Computed values

According to r2SCAN, Lu2MoWN6 in R3 has a unit cell volume (hexagonal axes) of 366.9 Å³ and a number of formula units Z of 3.
At the r2SCAN level, Ta3C in R-3m shows a unit cell volume (hexagonal axes) of 180.5 Å³ and a number of formula units Z of 3.
According to LDA, InGa4AlSb6 in Pm has a volume of the conventional unit cell of 346.7 Å³ and a number of formula units Z of 1.
At the PBEsol level, Fe in Fm-3m (remark: doubtful) shows a volume of the unit cell (4 atoms) of 39.42 Å³ and a volume per atom of 9.854 Å³.
According to PBE+D3(BJ), SnTiN2Cl2 in Pmm2 has a unit cell volume (6 atoms) of 108.2 Å³.
According to rVV10, C7Cl5N in Pc has a cell volume of 462.9 Å³ and a number of formula units Z of 2.
At the PBE+D3 level, C15 NbCo2 in Fd-3m shows a unit cell volume of 295.4 Å³, a number of formula units Z of 8 and a volume per atom of 12.31 Å³.
According to r²SCAN+U, lanthanum cobaltite in I4/mcm has a unit-cell volume (20 atoms) of 220.0 Å³.
According to PBE, thortveitite-type cadmium pyroarsenate has a volume of the unit cell of 315.9 Å³, a number of atoms in the cell of 22 and a volume per atom of 14.36 Å³.
At the r2SCAN level, TiVN in I-4m2 shows a unit cell volume (12 atoms) of 140.4 Å³.
According to MACE-MPA-0 (machine-learned potential), La326 in I4/mmm has a cell volume V of 321.9 Å³, a number of formula units Z of 2 and a volume per atom of 14.63 Å³.
At the LDA level, Sr2TiSnO6 in I4/m shows a cell volume of 244.7 Å³, a number of atoms in the cell of 20 and a volume per atom of 12.24 Å³.
At the r2SCAN level, FrNa3I4 in Cmmm shows a unit cell volume (16 atoms) of 658.6 Å³ and a volume per atom of 41.16 Å³.
At the r2SCAN level, Au8In4Al7 in Pm shows a volume of the conventional unit cell (19 atoms) of 393.1 Å³.
According to r2SCAN, Li5NCl2 in P-6m2 has a volume of the unit cell (8 atoms) of 111.8 Å³.
According to MACE-MPA-0 (machine-learned potential), ordered AlP0.25As0.25Sb0.5 in I-42m has a volume of the conventional unit cell (32 atoms) of 817.6 Å³.
At the PBEsol level, Hf3B4 in Immm shows a unit cell volume (14 atoms) of 159.6 Å³.
At the HSEsol level, ZnAl32Sn15Te16 in P-4 shows a cell volume of 1896 Å³, a number of formula units Z of 1 and a volume per atom of 29.62 Å³.
According to r²SCAN+rVV10, MnFePt2 in I4/mmm has a unit cell volume (Z = 2) of 113.0 Å³ and a volume per atom of 14.12 Å³.
According to PBEsol, ScTiC in F-43m has a volume of the conventional unit cell (48 atoms) of 714.2 Å³.
According to r2SCAN, CaMg4Ag2 in P42/mnm has a cell volume V of 317.6 Å³ and a number of formula units Z of 2.
At the LDA level, In2AlGaN3As in Pm shows a unit cell volume of 121.6 Å³ and a number of atoms in the cell of 8.
At the r2SCAN level, V4NiP in P4/mcc shows a cell volume of 150.2 Å³ and a number of formula units Z of 2.
According to r2SCAN, GeSiAs2 in P2/m has a cell volume of 762.7 Å³, a number of atoms in the cell of 24 and a volume per atom of 31.78 Å³.